With PET-OMat-S (machine-learned potential), we obtain for CdNiCoMn [F$\bar{4}$3m] a volume of the conventional unit cell (Z = 4) of 216.1 Å³.
Calculations on NaBiO3 [Pnma] with DFT (r2SCAN) yield a cell volume V (Z = 4) of 258.4 Å³ and a volume per atom of 12.92 Å³.